Computed values

crystal, space group, theory, remark, calculated least direct gap [eV], calculated band gap with spin-orbit coupling [eV], calculated least direct gap with spin-orbit coupling [eV]
Ho2Te3, Fddd, HSE06, 4f levels left out, 1.07, 0.75, 0.75